Simulation summary

Q: What does LDA against the same mixture relaxed again give for Zr2AgB3 (R-3m) (compare: mixture)?
A: The LDA energy relative to the mixture of competing phases is 48 meV atom⁻¹.

Q: What does LDA against the same mixture relaxed again give for Zr9O10 (C2) (compare: mixture)?
A: The LDA energy relative to the mixture of competing phases is 28 meV atom⁻¹.